At the PBEsol level, trigonal AgCu$_{2}$Au in P3m1 shows a volume of the unit cell of 58.12 Å³ and a number of atoms in the cell of 4.
At the PBEsol level, tetragonal YRu$_{2}$P$_{2}$ in I4/mmm shows a volume of the unit cell of 152.5 Å³ and a number of formula units Z of 2.
At the MACE-MPA-0 (machine-learned potential) level, tetragonal Cr$_{2}$Mn$_{3}$Al in P4/mmm shows a volume of the unit cell (6 atoms) of 70.56 Å³ and a volume per atom of 11.76 Å³.
At the r2SCAN level, Ni9N in R3 shows a volume of the unit cell (hexagonal axes) of 1220 Å³ and a number of atoms in the cell of 120.
At the WC level, CoWP in Pnma shows a volume of the unit cell (Z = 4) of 144.0 Å³.
According to optB88-vdW, Y4Sb2S3 in P-6m2 has a volume of the unit cell (9 atoms) of 248.8 Å³.
At the r2SCAN level, tetragonal AgHfPd in P4/nmm shows a volume of the unit cell of 107.2 Å³ and a number of formula units Z of 2.
According to PBE+D3, tetragonal SnMgO$_{2}$ in P4/nmm has a volume of the unit cell (8 atoms) of 122.7 Å³.